Simulation summary

Crystal  Space group  Theory  Valence-band DOS effective mass md* from HSE06 [m0]
In3AsP2  Cc  HSE06 with spin-orbit coupling where it matters, at 300 K  0.65